CuLa3O2S3 [Pnma, no. 62]; HSE; computed smallest valence-to-conduction band separation at the same k-point: 1.83 eV; computed Eg (with SOC): 1.83 eV
C11H8BrN3O3 [P2_1, no. 4]; r²SCAN+rVV10; EFG Vzz (Br): 75.6 ×10²¹ V/m²; bromine electric field gradient (EFG) asymmetry parameter: 0.11; absolute value of the nuclear quadrupole coupling constant of bromine: 564 MHz; maximum bromine nuclear quadrupole resonance (NQR) frequency: 283 MHz
GdAl3(BO3)4 [R32], at 300 K; r²SCAN; lattice thermal conductivity: 10 W/(m K); lattice contribution to thermal conductivity in the isotopically pure limit: 11 W/(m K); lattice thermal conductivity including grain-boundary scattering (100 nm grains): 7.8 W/(m K); thermal diffusivity α (lattice only): 3.9 mm²/s; constant-volume heat capacity: 2.68 MJ/(m³ K); heat-capacity-weighted anharmonic linewidth-to-frequency ratio in percent: 1.0
C14H16N2O2S [P-1]; r²SCAN+rVV10; energy above the convex hull: 163 meV per atom; cohesion energy: 4.85 eV atom⁻¹; mass density: 1.47 g/cm3
Al4AuPd3 [R3, no. 146]; r²SCAN; perceptual lightness L*: 75; CIE a*: 1; yellowness (b*): -6; chroma (C*ab): 6
CaIrMg [Pnma, no. 62]; r²SCAN; EFG Vzz (Ca): 1.08 ×10²¹ V/m²; calcium electric field gradient (EFG) asymmetry parameter: 0.01; absolute value of the nuclear quadrupole coupling constant of calcium: 1.07 MHz; maximum calcium nuclear quadrupole resonance (NQR) frequency: 0.228 MHz; EFG Vzz (Mg): -0.60 ×10²¹ V/m²; magnesium electric field gradient (EFG) asymmetry parameter: 0.18
Mn5Si [P4/mmm, no. 123]; r²SCAN; unscreened free-carrier plasma energy ħω_p: 3.52 eV; lowest principal unscreened plasma frequency: 2.75 eV; lowest plasmon energy: 17.09 eV; solar energy absorption of an opaque layer: 46 %; light transmittance τv of a 10 nm layer: 24 %; energy width ΔE of the hyperbolic window: 0.00 eV
chalcopyrite As2BeSi(100) slab; r²SCAN+rVV10; surface energy γ: 1.26 J m⁻²
PbClF(001)/BiOI(001) junction; r²SCAN+rVV10; work of separation (WoS): 0.328 J m⁻²; shortest nearest-neighbour distance across the interface: 3.80 Å; interfacial dipole shift: 0.516 eV
Co3FeMg2 [R-3m, no. 166], neutral point defect Co_Fe, supercell size: 24 atoms; PBEsol+DMFT; long-time d-shell moment in the paramagnet (maximum over sites): 2.053 μB; largest unscreened (instantaneous) d-shell local moment: 2.436 μB
AsSb2Sn6Te3 [C2/m, no. 12], 121Sb Mössbauer spectroscopy; r²SCAN+rVV10; Sb isomer shift δ (vs. InSb): -0.79 mm/s; Sb Mössbauer quadrupole coupling constant e²qQ: -0.51 mm/s
GaScSnZn [Pmmm, no. 47]; r²SCAN; N_3d(EF) of Sc in states/(eV·Sc atom): 0.67; N_3d(EF) of Zn in states/(eV·Zn atom): 0.010; N_4s(EF) of Ga in states/(eV·Ga atom): 0.12; N_4p(EF) of Ga in states/(eV·Ga atom): 0.26; N_5s(EF) of Sn in states/(eV·Sn atom): 0.059; N_5p(EF) of Sn in states/(eV·Sn atom): 0.30
AgTi [Pmma, no. 51]; GGA-PBEsol; lowest optical phonon frequency at Γ (imaginary shown as negative): 91.66 cm-1
YAuGeS3 [Pnma]; r²SCAN; energy above the convex hull: 113 meV per atom; cohesion energy: 4.42 eV atom⁻¹; mass density: 5.59 g/cm3; spin-orbit-corrected formation energy per atom: -1.036 eV atom⁻¹
IrMnNdSi2 [I-4m2, no. 119]; r²SCAN; formation energy from the elements: -0.93 eV atom⁻¹
CoMg14O16Zn [P4/mmm, no. 123]; r²SCAN+U; per-axis rms displacement of Mg atoms from equilibrium at 298 K: 0.064 Å; per-axis rms displacement of Zn atoms from equilibrium at 298 K: 0.067 Å; per-axis rms displacement of Co atoms from equilibrium at 298 K: 0.060 Å; per-axis rms displacement of O atoms from equilibrium at 298 K: 0.064 Å
FeK3O8P2 [P-3m1, no. 164]; r²SCAN+U shifted to the HSE06 gap; no(589 nm): 1.76; refractive index along the c axis at 589 nm: 1.75
C14H4Br10 [P-1, no. 2]; HSE; computed VBM–CBM gap: 3.47 eV
FeF4 (iron(IV) fluoride) [P2_1/c, no. 14], at T = 300 K; r²SCAN+U+rVV10; cubic anharmonic force as a percentage of the harmonic force at classical thermal displacements: 18; percentage contribution of four-phonon processes to the scattering of heat-carrying phonons: 18; coherence contribution to lattice thermal conductivity in percent: 14
Fe2K2NpO6 [Cm, no. 8]; HSE; magnitude of the largest Fe magnetic moment within atomic spheres: 3.48 μB; magnitude of the largest Np magnetic moment within atomic spheres: 1.13 μB; magnitude of the largest O magnetic moment within atomic spheres: 0.14 μB
Ga3LaO7Sr [Cmm2, no. 35]; r²SCAN; percentage of the positive CTE contribution offset by negative-Grüneisen modes at 300 K (r2SCAN): 0.00 %; orientationally averaged coefficient of linear thermal expansion αL at 300 K from fully quasiharmonic r²SCAN calculations: 9.0 ppm/K; thermal expansion mismatch (r2SCAN mean αL over 300–1000 K vs. 5 × 10⁻⁶/K): 4.76 ppm/K
CoF3 [C2/c]; HSE; net magnetization: 0.00 μ_B/atom
alpha-silver gallate; r²SCAN; thermal expansion contribution to the band gap temperature coefficient at 300 K: -0.07 meV/K; band gap shift due to zero-point lattice expansion: -27 meV; band gap shift at 300 K due to zero-point and thermal lattice expansion: -37 meV
CrPd5S [P4/mmm, no. 123]; r²SCAN; average volume per atom: 15.2 Å^3/atom